compound; symmetry; system; method; remark; energy of nitrogen adsorption with the revised Perdew–Burke–Ernzerhof (RPBE) functional [eV]
HfAl12; P63/m; (0001) surface; RPBE; -; -1.10
Ba7RuBi2; Cmc21; (110) surface; RPBE; relaxed again to a volume 11% larger than its try's; -0.64
LaY5NiCuGe4; P2/c; (010) surface; RPBE; -; -1.12